Calculated properties

BaCuGeSi2Sr (space group Fmmm) was studied in r2SCAN meta-GGA, where its elastic tensor component C11 equals 144 GPa, its elastic tensor component C12 equals 26.1 GPa, its elastic tensor component C13 equals 29.7 GPa, its elastic tensor component C22 equals 106 GPa, its elastic tensor component C23 equals 20.7 GPa and its elastic tensor component C33 equals 146 GPa. Within r2SCAN meta-GGA, Y2MnPdC (space group P4/mmm) is found to have an elastic tensor component C11 of 207 GPa, an elastic tensor component C12 of 45.6 GPa, an elastic tensor component C13 of 40.2 GPa, an elastic tensor component C33 of 238 GPa, an elastic tensor component C44 of 42.5 GPa and an elastic tensor component C66 of 45.9 GPa. AlCu (space group I4_1/amd) was studied in r2SCAN meta-GGA, where its elastic tensor component C11 equals 165 GPa, its elastic tensor component C12 equals 130 GPa, its elastic tensor component C13 equals 83.9 GPa, its elastic tensor component C33 equals 214 GPa, its elastic tensor component C44 equals 18.8 GPa and its elastic tensor component C66 equals 35.8 GPa. Within r2SCAN+rVV10, Rb2SnI2Br4 (space group I4/m) is found to have an elastic tensor component C16 of 0.0 GPa. Within r2SCAN meta-GGA, Mg3PtZn (space group Pmmn) is found to have an elastic tensor component C44 of 15.6 GPa, an elastic tensor component C55 of 41.5 GPa and an elastic tensor component C66 of 28.5 GPa. Rb6Te2O9 (space group C2/c) was studied in r2SCAN meta-GGA, where its elastic tensor component C44 equals 17.3 GPa, its elastic tensor component C55 equals 18.0 GPa, its elastic tensor component C66 equals 5.7 GPa, its elastic tensor component C15 equals 2.0 GPa, its elastic tensor component C25 equals 0.8 GPa and its elastic tensor component C35 equals 1.1 GPa. Within r2SCAN meta-GGA, B8Fe3Nb7 (space group P6/mmm) is found to have an elastic tensor component C11 of 458 GPa, an elastic tensor component C12 of 127 GPa, an elastic tensor component C13 of 172 GPa, an elastic tensor component C33 of 455 GPa and an elastic tensor component C44 of 234 GPa. Within r2SCAN+rVV10, C3H10Br3HgN (space group P2_1/c) is found to have an elastic tensor component C46 of 1.0 GPa. Within r2SCAN meta-GGA, BaN4WZr (space group P2_1/m) is found to have an elastic tensor component C11 of 197 GPa, an elastic tensor component C12 of 31.9 GPa, an elastic tensor component C13 of 49.0 GPa, an elastic tensor component C22 of 116 GPa, an elastic tensor component C23 of 38.4 GPa and an elastic tensor component C33 of 166 GPa. IMg2NaO6 (space group Pnnm) was studied in r2SCAN meta-GGA, where its elastic tensor component C44 equals 75.0 GPa, its elastic tensor component C55 equals 77.4 GPa and its elastic tensor component C66 equals 66.7 GPa. CaPdGe2 (space group Cmcm) was studied in r2SCAN meta-GGA, where its elastic tensor component C11 equals 95.6 GPa, its elastic tensor component C12 equals 64.1 GPa, its elastic tensor component C13 equals 48.4 GPa, its elastic tensor component C22 equals 145 GPa, its elastic tensor component C23 equals 84.2 GPa and its elastic tensor component C33 equals 117 GPa. In3LaY (space group Cmcm) was studied in r2SCAN meta-GGA, where its elastic tensor component C11 equals 53.5 GPa, its elastic tensor component C12 equals 43.3 GPa, its elastic tensor component C13 equals 51.3 GPa, its elastic tensor component C22 equals 123 GPa, its elastic tensor component C23 equals 31.8 GPa and its elastic tensor component C33 equals 114 GPa. Within r2SCAN meta-GGA, Ag3AuIn3O8 (space group P-1) is found to have an elastic tensor component C11 of 183 GPa, an elastic tensor component C12 of 61.7 GPa, an elastic tensor component C13 of 63.1 GPa, an elastic tensor component C22 of 156 GPa, an elastic tensor component C23 of 61.8 GPa and an elastic tensor component C33 of 223 GPa. Within r2SCAN+U, CrFeO8V2 (space group C2/m) is found to have an elastic tensor component C44 of 45.5 GPa, an elastic tensor component C55 of 42.2 GPa, an elastic tensor component C66 of 89.3 GPa, an elastic tensor component C15 of -9.7 GPa, an elastic tensor component C25 of -5.6 GPa and an elastic tensor component C35 of -14.2 GPa. RhSnZr (space group P-62m) was studied in r2SCAN meta-GGA, where its elastic tensor component C11 equals 243 GPa, its elastic tensor component C12 equals 123 GPa, its elastic tensor component C13 equals 126 GPa, its elastic tensor component C33 equals 187 GPa and its elastic tensor component C44 equals 77.8 GPa. AlNiSc (space group Pnma) was studied in r2SCAN meta-GGA, where its elastic tensor component C44 equals 80.4 GPa, its elastic tensor component C55 equals 15.4 GPa and its elastic tensor component C66 equals 56.0 GPa. Within r2SCAN meta-GGA, simmonsite AlF6LiNa2 is found to have an elastic tensor component C44 of 49.1 GPa, an elastic tensor component C55 of 42.8 GPa, an elastic tensor component C66 of 27.4 GPa, an elastic tensor component C15 of 1.9 GPa, an elastic tensor component C25 of -0.5 GPa and an elastic tensor component C35 of 1.6 GPa. Ag3MgZn8 (space group P3m1) was studied in r2SCAN meta-GGA, where its elastic tensor component C11 equals 173 GPa, its elastic tensor component C12 equals 53.9 GPa, its elastic tensor component C13 equals 58.8 GPa, its elastic tensor component C33 equals 156 GPa, its elastic tensor component C44 equals 36.8 GPa and its elastic tensor component C14 equals 0.5 GPa. Cu2Ge4TiZr (space group P4mm) was studied in r2SCAN meta-GGA, where its elastic tensor component C11 equals 216 GPa, its elastic tensor component C12 equals 86.5 GPa, its elastic tensor component C13 equals 86.5 GPa, its elastic tensor component C33 equals 185 GPa, its elastic tensor component C44 equals 90.3 GPa and its elastic tensor component C66 equals 94.5 GPa. Within r2SCAN meta-GGA, CaLaMg6 (space group Amm2) is found to have an elastic tensor component C11 of 74.3 GPa, an elastic tensor component C12 of 24.1 GPa, an elastic tensor component C13 of 12.9 GPa, an elastic tensor component C22 of 39.7 GPa, an elastic tensor component C23 of 30.3 GPa and an elastic tensor component C33 of 53.8 GPa. Bi3FeMo2O12 (space group C2/c) was studied in r2SCAN+U, where its elastic tensor component C46 equals -0.3 GPa. GeZr2 (space group I4/mcm) was studied in r2SCAN meta-GGA, where its elastic tensor component C11 equals 232 GPa, its elastic tensor component C12 equals 68.9 GPa, its elastic tensor component C13 equals 76.4 GPa, its elastic tensor component C33 equals 233 GPa, its elastic tensor component C44 equals 109 GPa and its elastic tensor component C66 equals 76.7 GPa. Within r2SCAN+rVV10, BiLiSr (space group Pnma) is found to have an elastic tensor component C11 of 66.8 GPa, an elastic tensor component C12 of 15.9 GPa, an elastic tensor component C13 of 16.6 GPa, an elastic tensor component C22 of 74.8 GPa, an elastic tensor component C23 of 23.3 GPa and an elastic tensor component C33 of 50.9 GPa. AgMnO2 (space group Cmcm) was studied in r2SCAN+U, where its elastic tensor component C11 equals 280 GPa, its elastic tensor component C12 equals 57.5 GPa, its elastic tensor component C13 equals 90.2 GPa, its elastic tensor component C22 equals 135 GPa, its elastic tensor component C23 equals 73.5 GPa and its elastic tensor component C33 equals 365 GPa.